Simulation summary

When orthorhombic CdK2CsCl5 (space group Immm, no. 71) is calculated with r²SCAN+rVV10, the energy above the ground-state hull is 19 meV atom⁻¹, the E_coh per atom is 3.20 eV per atom and the calculated density is 3.00 g/cm³.